First-principles data

* ordered Zr0.25Ti0.75Al [P4/mmm]: DFT (r2SCAN) bulk modulus 112 GPa
* LiHAt [C2/m]: hybrid DFT (HSE06) calculated band gap 4.95 eV
* SrBr2 [Pnma]: hybrid DFT (HSE06) calculated band gap 5.69 eV
* Ga2MgGe [P4/mmm]: DFT-PBEsol density of states within about 0.2 eV of the Fermi level 0.423 states/eV per atom, shear modulus (Hill average) 10.02 GPa, Young's modulus (Hill average) 28.49 GPa, elastic constant C11 68.43 GPa, elastic constant C12 52.83 GPa, elastic constant C13 57.97 GPa
* NH5VSe2O7 [P21/m]: r2SCAN+U electrons per atom (filled shells, Se 4p) 2.1, band centre from the valence band top (filled shells, Se 4p) -5.82 eV, electrons per atom (filled shells, O 2p) 4.8, band centre from the valence band top (filled shells, O 2p) -3.75 eV
* Zr3Ni4Sb2As2 [I-42m]: HSE06 + spin-orbit coupling undoped carriers of each sign (600 K) 4.6e+16 per cm³, undoped carriers of each sign (900 K) 1.3e+18 per cm³
* ordered MgSe0.125Te0.875 [Fmm2]: TASK (remark: doubtful) mean electron effective mass 0.35 m_e
* Ta0.75V1.25O5 [C2/c], random-alloy phase: DFT (r2SCAN) mixing energy 18.3 meV/atom, interaction parameter 0.273 eV per shared site, density 6.07 g/cm³, volume above Vegard's law 0.7 %